{"formula": "Sr2FeNbO6", "sg": "C2/m", "xc": "PBEsol", "remark": "not the ground state", "D(E) averaged from about 0.2 eV below to about 0.2 eV above EF [states/eV per atom]": 0.173, "spin polarisation near the Fermi level [%]": 16.50, "largest local magnetic moment (spin contribution) [Bohr magnetons]": 3.839}
{"formula": "SiP", "sg": "P63mc", "xc": "r²SCAN+D3(BJ)", "D(E) averaged from about 0.2 eV below to about 0.2 eV above EF [states/eV per atom]": 0.274, "mean magnitude of the group velocity on the Fermi surface [10⁵ m/s]": 8.068, "relative energy vs. the Cmc21 polymorph [meV per atom]": 227.0}
{"formula": "BaRhGa", "sg": "P4/nmm", "xc": "r2SCAN", "D(E) averaged from about 0.2 eV below to about 0.2 eV above EF [states/eV per atom]": 0.243, "arithmetic mean of the Voigt and Reuss shear moduli [GPa]": 17.79, "E_VRH [GPa]": 43.24, "c11 [GPa]": 94.57, "c12 [GPa]": 34.12, "c13 [GPa]": 11.98}
{"formula": "Pd2Cu", "sg": "I4/mmm", "xc": "LDA", "D(E) averaged from about 0.2 eV below to about 0.2 eV above EF [states/eV per atom]": 1.171, "mean magnitude of the group velocity on the Fermi surface [10⁵ m/s]": 3.205}